Calculated properties

HSE06 run on AgCu2Cl6 (space group P-1) finished: calculated smallest direct gap = 1.79 eV
r²SCAN run on Mn₆Co₅Ga (space group No. 65) finished: Mn-3d N(EF) per eV per Mn atom = 0.36, Co-3d N(EF) per eV per Co atom = 0.38, Ga-4s N(EF) per eV per Ga atom = 0.025, Ga-4p N(EF) per eV per Ga atom = 0.13
mBEEF run on Pd₂Al (space group No. 140) finished: V/N = 15 Å3/atom
r²SCAN run on SnS₂ (space group No. 227), pair of S_Sn and Sn_S antisite defects, charge: 0 (remark: ends as another defect, in which an exchanged atom lies far from the site that it was given) finished: energy cost of swapping two nearby atoms = 4.13 eV